[r2SCAN] tetragonal Sn7Mn5 in I4mm, (101) slab, half a layer of Sn termination above Sn: vacuum work function = 4.41 eV
[r²SCAN shifted to the HSE06 gap] hexagonal AcFrO2 in P63/mmc: direct-transition absorption onset at α = 1 × 10⁴ cm⁻¹ = 4.25 eV, calculated absorption threshold measured from the band-gap energy = 0.55 eV, direct-transition absorption onset at α = 10 × 10⁴ cm⁻¹ = 4.84 eV, coefficient of direct absorption for 589 nm light = 0.00 per μm, photovoltaic efficiency limit of a 0.5 μm film from direct optical transitions = 0.0 %
[r2SCAN] AlNiCu4 in P4/mmm: cell volume per atom = 11.7 A^3/atom
[r2SCAN] TiTa4Nb4 in I4/mmm: Drude plasma energy ħΩ_p = 5.21 eV, root-mean-square Fermi velocity = 3.72 ×10⁵ m/s, bulk resistivity × electron mean free path = 7.40 ×10⁻¹⁶ Ω m², ωp,min = 4.45 eV, plasma frequency along the direction where it is highest = 6.46 eV, ρλ along the most favorable axis = 4.91 ×10⁻¹⁶ Ω m²
[r²SCAN+rVV10] orthorhombic TiInBa2Te5 in Cmc21: occupied Ti 3d band center relative to the valence band maximum = -1.48 eV, 5s orbital population per Te atom (occupied states) = 1.8, occupied Te 5s band center relative to the valence band maximum = -10.74 eV, 5p orbital population per Te atom (occupied states) = 4.9, occupied Te 5p band center relative to the valence band maximum = -2.28 eV
[r2SCAN] tetragonal Al4AgLa2Si3 in P-4m2: lightness (L*) = 81, redness (a*) = 1, colour coordinate b* = 3, chroma C* = 3
[r2SCAN] tetragonal Al2AuBaSi in I4mm: worst-axis resistivity scaling figure of merit ρ0 × λ = 52.1 ×10⁻¹⁶ Ω m²
[r²SCAN with spin–orbit coupling] trigonal Fe4NbZr in P-3m1: magneto-crystalline anisotropy energy density K_MCA = -0.71 MJ/m³, magnetocrystalline anisotropy energy = -0.095 meV per magnetic atom, magnetization due to electron spin = 1.10 T